| Formula | Symmetry | Functional | Result |
|---|---|---|---|
| Sn<sub>6</sub>SiO<sub>8</sub> | P6<sub>3</sub>mc, hexagonal | r2SCAN | unit cell volume (Z = 2) 551.1 Å³ |
| CaInGe | P6<sub>3</sub>/mmc, hexagonal | PBEsol | unit cell volume (Z = 2) 139.1 Å³; volume per atom 23.18 Å³ |
| In<sub>2</sub>GaAlN<sub>4</sub> | P3m1, trigonal | PET-OMAD-S (machine-learned potential) | unit cell volume 105.4 Å³; number of formula units Z 1; volume per atom 13.18 Å³ |
| ScMn<sub>2</sub>B<sub>6</sub> | Immm, orthorhombic | r2SCAN | unit cell volume 155.7 Å³; number of formula units Z 2 |
| Zn2CuGaSe4 | Amm2 | PBEsol | unit cell volume (Z = 2) 354.3 Å³ |
| ordered Hf<sub>2.5</sub>Zr<sub>0.5</sub>N | C2, monoclinic | SevenNet-0 (machine-learned potential) | unit cell volume (16 atoms) 283.9 Å³ |
| bismuth ferrite | R3m, rhombohedral | MACE-MPA-0 (machine-learned potential) | unit cell volume (hexagonal axes, Z = 3) 205.6 Å³; volume per atom 13.71 Å³ |
| ZnGeSe<sub>3</sub> | P222<sub>1</sub>, orthorhombic | r²SCAN+rVV10 | unit cell volume (Z = 4) 495.0 Å³; volume per atom 24.75 Å³ |
| Bi2Co2O5 | Pca21 | r²SCAN+U+rVV10 | unit cell volume (Z = 8) 1069 Å³ |
| Cs5Co2O6(O2) | C2/m | r²SCAN+U | unit cell volume 690.0 Å³; number of formula units Z 2 |
| VFe4AlSi2 | R3m | r2SCAN | unit cell volume (hexagonal axes, Z = 6) 514.6 Å³; volume per atom 10.72 Å³ |
| Sn2Si5C | P-42m | r2SCAN | unit cell volume (8 atoms) 161.8 Å³ |
| Ca2CdZnS4 | P4/mmm | SevenNet-l3i5 (machine-learned potential) | unit cell volume 170.8 Å³; number of formula units Z 1 |
| Mn<sub>2</sub>FeIn<sub>3</sub> | P4/mmm, tetragonal | PBEsol | unit cell volume 97.10 Å³; number of formula units Z 1 |
| Mg3In | P63/mmc | r2SCAN | unit cell volume 176.6 Å³; number of atoms in the cell 8 |
| CsTiICl2 | P4/mmm | PET-OMat-S (machine-learned potential) | unit cell volume (5 atoms) 158.3 Å³ |